Calculated properties

With r2SCAN+rVV10, we obtain for tetragonal AgAlSi<sub>2</sub>P<sub>4</sub> (I-42m, tetragonal) a volume of the unit cell (16 atoms) of 310.6 Å³ and a volume per atom of 19.41 Å³.
With PET-OMat-S (machine-learned potential), we obtain for tetragonal Ta<sub>2</sub>Ti<sub>2</sub>GeSi (P4mm, tetragonal) a unit-cell volume of 96.21 Å³ and a number of formula units Z of 1.